Calculated properties

compound; symmetry; functional; result
Ge₂Si; Imma, no. 74; PET-OMAD-S (machine-learned potential); "conventional cell volume 260.9 Å³; number of formula units Z 4"
HgZn₂S₂Se; Imm2, no. 44; Stillinger-Weber (force field); "volume of the unit cell (12 atoms) 270.1 Å³; volume per atom 22.51 Å³"
Ga2AlP2As; Cm; DFT-PBEsol; "volume of the conventional unit cell 252.1 Å³; number of formula units Z 2"
LaAg4In; Cmmm; DFT-r2SCAN; unit cell volume (12 atoms) 263.4 Å³
ordered Cs₀.₂₅Na₀.₇₅PbCl₃; Im3̄, no. 204; r2SCAN+rVV10; "unit-cell volume 1214 Å³; number of atoms in the cell 40"
Cu₂GaAl₂; P3m1, no. 156; PET-OMat-S (machine-learned potential); "unit cell volume 75.18 Å³; number of formula units Z 1; volume per atom 15.04 Å³"
BaAuAl₂Ge; I4mm, no. 107; OFR2; "conventional cell volume 218.7 Å³; number of formula units Z 2"
stannite-type Cu₂MgSnSe₄; -; DFT-HSE06; "unit-cell volume 388.8 Å³; number of atoms in the cell 16"
MnCoNi₁₀; C2/m, no. 12; DFT-HSE06; "unit cell volume (24 atoms) 272.4 Å³; volume per atom 11.35 Å³"
Sr₂Ag₂Zn₃; C2/m, no. 12; DFT-r2SCAN; "cell volume 346.4 Å³; number of formula units Z 2"
TiCu₃O₄; Cm, no. 8; DFT-PBEsol; "conventional cell volume 197.5 Å³; number of formula units Z 2"
Sc₄Rh₅In; P4/mmm, no. 123; DFT-r2SCAN; "unit cell volume 165.0 Å³; number of atoms in the cell 10"
Ti6TaRh5; P4/mmm; DFT-r2SCAN; "unit cell volume 181.9 Å³; number of formula units Z 1"
CoIn₂; Fddd, no. 70; PET-OMat-S (machine-learned potential); "unit-cell volume 895.7 Å³; number of atoms in the cell 48; volume per atom 18.66 Å³"
Na₂HOCl; P2₁/m, no. 11; DFT-r2SCAN; "volume of the conventional unit cell 150.6 Å³; number of atoms in the cell 10; volume per atom 15.06 Å³"
Ni₂PdTe₂; C2/c, no. 15; DFT-r2SCAN; cell volume (20 atoms) 358.0 Å³
ordered In₁.₅Ga₁.₅NPAs; P1, no. 1; DFT-HSE06; "cell volume 239.1 Å³; number of atoms in the cell 12"
Na3LiWO5; P-1; DFT-r2SCAN; cell volume (20 atoms) 226.4 Å³
CsCl-type LiAg; Pm-3m; DFT-PBE; unit cell volume (Z = 1) 32.04 Å³
Cd₂Ni₃Si; R3̄m, no. 166; DFT (LDA); "cell volume V (hexagonal axes) 233.8 Å³; number of formula units Z 3; volume per atom 12.99 Å³"
NaScSe₂O₆; Pnma, no. 62; DFT-r2SCAN; unit cell volume (Z = 4) 573.4 Å³
ZnPb₃S₃Se; R3m, no. 160; DFT-PBEsol; "cell volume (hexagonal axes) 566.2 Å³; number of formula units Z 3"
ordered Ba₀.₅Ca₁.₅SnSb₂; C2, no. 5; DFT-PBEsol; "cell volume (20 atoms) 602.6 Å³; volume per atom 30.13 Å³"
Ni₆Zn₂N; P4/mmm, no. 123; DFT-r2SCAN; "unit-cell volume 95.76 Å³; number of atoms in the cell 9"
BaCa; R-3m; MACE-MPA-0 (machine-learned potential); "cell volume V (hexagonal axes) 313.6 Å³; number of atoms in the cell 6; volume per atom 52.27 Å³"
ordered Hf₀.₂₅Zr₀.₇₅CoNiIn; P4̄3m, no. 215; SevenNet-l3i5 (machine-learned potential); conventional cell volume (16 atoms) 252.1 Å³
Bi₂Sb₂S₃Se₃; Cm, no. 8; DFT (LDA); "cell volume V 495.6 Å³; number of formula units Z 2; volume per atom 24.78 Å³"
BaBrI; P3m1, no. 156; rev-vdW-DF2; "volume of the unit cell 137.0 Å³; number of formula units Z 1"
V₂Ga; Fmmm, no. 69; DFT-r2SCAN; "volume of the conventional unit cell (Z = 4) 164.7 Å³; volume per atom 13.72 Å³"
orthorhombic SiSe₂; -; r2SCAN+rVV10; cell volume (Z = 4) 335.8 Å³
Pb3GeSSe3; Cm; DFT-r2SCAN; "cell volume 442.2 Å³; number of formula units Z 2"
CdZnS₂; P3m1, no. 156; DFT-PBEsol; "cell volume 87.28 Å³; number of formula units Z 1; volume per atom 21.82 Å³"